Formula	Space group	System	Theory	Remark	Result
TmFe4B	P6/mmm	-	GGA-PBEsol	-	λep (minority spin) 0.65; minority-spin transport electron-phonon coupling constant 0.66
NaZnP	P4/nmm	-	r²SCAN	-	electron Fröhlich parameter αe 0.735; electron polaron stabilization energy 26 meV; electron effective mass including polaronic renormalisation 0.32 mₑ; αh 1.03; polaron binding energy Ep (holes) 37 meV; hole-polaron mass m_pol 0.56 mₑ
BaLuO6Cl	P312	-	LDA	doubtful: it includes the strain energy of another functional's geometry	formation energy per atom -1.69 eV atom⁻¹
Cs2Li2ThTe4	C2/m	evaluated at temperature T = 300 K	r²SCAN+rVV10	-	upper cut-off frequency enclosing 50% of the integrated spectral thermal conductivity κ(ω) 31 cm^-1; upper cut-off frequency enclosing 90% of the integrated spectral thermal conductivity κ(ω) 73 cm^-1
Y(0001) on CaF2(110) (fluorite structure)	-	-	r²SCAN+rVV10 with HSE06 band edges	-	n-type Schottky barrier 2.30 eV
(11-26) MgTi2(PO4)3 surface	R-3c	terminated by O over O and 4 O, from the bulk band edges	r²SCAN	-	CBM depth below vacuum 4.45 eV
Sc3CoAl	C2/m	-	r²SCAN	-	K0 73 GPa
Cu4As	I4/m	-	PET-OMAD-S (machine-learned potential)	-	K0 126 GPa